First-principles data

Ca1 O1 Ru2 S5 in Cm, [100] axis strained by +2%, remaining dimensions unchanged by PBEsol+DMFT => largest lasting moment of a d shell in the paramagnet 0.220 μB, largest instantaneous moment of a d shell 1.446 μB, mass enhancement of the quasiparticles 1.285
Ga1 Ti3 Zn2 in Cmmm by PBEsol+DMFT => largest lasting moment of a d shell in the paramagnet 0.389 μB, largest instantaneous moment of a d shell 1.728 μB, mass enhancement of the quasiparticles 1.431